Calculated properties

| compound | symmetry | functional | formation energy [eV/atom] |
|---|---|---|---|
| Fe<sub>5</sub>CuAl<sub>6</sub> | Cmmm, no. 65 | r2SCAN meta-GGA | -0.23 |
| Mg2CdZnSe2S2 | Cm | r2SCAN meta-GGA | -1.19 |